Calculated properties

1. CaSnN₂ in No. 166, temperature: 300, carriers: electrons, doping: 19: strained cells' stresses (r2SCAN+rVV10) longitudinal modulus, as AMSET was given it 303 GPa
2. Sc2Ti4Zn3N3 in C2/c: r2SCAN states at the Fermi level per eV per atom of its element (Sc 3d) 0.44, states at the Fermi level per eV per atom of its element (Ti 3d) 0.58, states at the Fermi level per eV per atom of its element (Zn 3d) 0.011, states at the Fermi level per eV per atom of its element (N 2p) 0.058
3. MgAlF₅ in No. 15: r2SCAN quadrupole coupling size (Al) 6.53 MHz, highest NQR line (Al) 1.87 MHz
4. YBiV2O8 in I-4m2: r2SCAN volume 13.9 Å³ per atom